First-principles data

At the r²SCAN level, BaPt(AsO4)2 (C2/m) shows an electron Frohlich coupling of 4.94, an electron polaron binding of 197 meV and a mean longitudinal polar phonon of 37 meV. At the r²SCAN level, orthorhombic Mg₂RuH₄ (Cmcm, #63) shows an electron Frohlich coupling of 1.44, an electron polaron binding of 69 meV, an electron polaron mass of 1.1 m_e, a hole Frohlich coupling of 1.17, a hole polaron binding of 56 meV and a hole polaron mass of 0.65 m_e. At the r²SCAN level, silinaite (NaLiSi₂O₅·2H₂O) shows an electron Frohlich coupling of 2.57, an electron polaron binding of 189 meV, an electron polaron mass of 0.87 m_e, a hole Frohlich coupling of 7.42 and a mean longitudinal polar phonon of 71 meV. At the r²SCAN level, monoclinic Ca₂Mg₂As₃ (C2/m, #12) shows an electron Frohlich coupling of 0.914, an electron polaron binding of 26 meV, an electron polaron mass of 0.60 m_e, a hole Frohlich coupling of 0.993, a hole polaron binding of 28 meV and a hole polaron mass of 0.65 m_e. At the r2SCAN+rVV10 and r2SCAN level, rhombohedral AgSbS₃ (R3̄, #148) shows an electron Frohlich coupling of 0.264, an electron polaron binding of 6.7 meV, an electron polaron mass of 0.11 m_e, a hole Frohlich coupling of 0.810, a hole polaron binding of 20 meV and a mean longitudinal polar phonon of 26 meV. According to r²SCAN, orthorhombic potassium chlorate (Pnma, #62) has an electron Frohlich coupling of 9.88, a hole Frohlich coupling of 18.2 and a mean longitudinal polar phonon of 33 meV. According to r²SCAN, rhombohedral strontium stannate (R3̄c, #167) has an electron Frohlich coupling of 1.90, an electron polaron binding of 108 meV, an electron polaron mass of 0.49 m_e, a hole Frohlich coupling of 4.47, a hole polaron binding of 264 meV and a mean longitudinal polar phonon of 55 meV. At the r²SCAN level, rhombohedral YCu₃S₃ (R3̄, #148) shows an electron Frohlich coupling of 0.900, an electron polaron binding of 31 meV, an electron polaron mass of 0.92 m_e, a hole Frohlich coupling of 0.769, a hole polaron binding of 26 meV and a hole polaron mass of 0.74 m_e. According to r²SCAN, monoclinic YScO₂Se (P2₁/m, #11) has an electron Frohlich coupling of 2.22, an electron polaron binding of 105 meV, an electron polaron mass of 1.3 m_e, a hole Frohlich coupling of 2.50, a hole polaron binding of 120 meV and a mean longitudinal polar phonon of 46 meV. According to r²SCAN, BiMgF5 (C2/c) has an electron Frohlich coupling of 6.96, a hole Frohlich coupling of 11.4 and a mean longitudinal polar phonon of 49 meV. According to r2SCAN+rVV10 and r2SCAN, Ba5Ga4Se10 (Fmm2) has an electron Frohlich coupling of 2.15, an electron polaron binding of 41 meV, an electron polaron mass of 0.96 m_e, a hole Frohlich coupling of 4.01, a hole polaron binding of 77 meV and a mean longitudinal polar phonon of 18 meV. At the r2SCAN+rVV10 and r2SCAN level, monoclinic BiInS₃ (P2₁/m, #11) shows an electron Frohlich coupling of 1.01, an electron polaron binding of 30 meV, an electron polaron mass of 0.37 m_e, a hole Frohlich coupling of 1.61, a hole polaron binding of 49 meV and a hole polaron mass of 1.1 m_e. According to r²SCAN, monoclinic CuScAs₂O₇ (C2, #5) has an electron Frohlich coupling of 1.98, an electron polaron binding of 101 meV, an electron polaron mass of 0.69 m_e and a mean longitudinal polar phonon of 49 meV. At the r²SCAN level, triclinic Hf₇TiO₁₆ (P1̄, #2) shows an electron Frohlich coupling of 10.4, a hole Frohlich coupling of 3.73, a hole polaron binding of 308 meV and a mean longitudinal polar phonon of 78 meV. According to r²SCAN, trigonal lithium hexathiohypodiphosphate (P3̄m1, #164) has an electron Frohlich coupling of 1.64, an electron polaron binding of 77 meV, an electron polaron mass of 0.94 m_e, a hole Frohlich coupling of 1.69, a hole polaron binding of 80 meV and a hole polaron mass of 1.1 m_e. According to r2SCAN+rVV10 and r2SCAN, monoclinic Ba₂P₇I (P2₁/m, #11) has an electron Frohlich coupling of 1.77, an electron polaron binding of 29 meV, an electron polaron mass of 1.1 m_e, a hole Frohlich coupling of 2.14, a hole polaron binding of 36 meV and a mean longitudinal polar phonon of 16 meV.